Calculated properties

At the PET-OMAD-S (machine-learned potential) level, Ge11Sn (Cm) shows a unit cell volume (Z = 2) of 570.2 Å³.

At the PBE+D3(BJ) level, PdSbI (Pca2_1) shows a unit cell volume of 301.6 Å³ and a number of formula units Z of 4.